First-principles data

DFT (r2SCAN) run on In₄AlP₄Sb [R3m] finished: unit cell volume (hexagonal axes) = 790.7 Å³, number of atoms in the cell = 30